## amorphous Hf0.4Si0.37Al0.23O1.89
r2SCAN+rVV10 results
remark: a learned potential made the glass
density: 5.452 g/cm³
Young's modulus: 120.068 GPa
mean coordination of the cations: 4.981
mean bond length: 1.896 Å
formation energy: -3.296 eV/atom

## Gd6RuSi2S14 (P3)
r2SCAN meta-GGA results
net moment: 0.61 μB per atom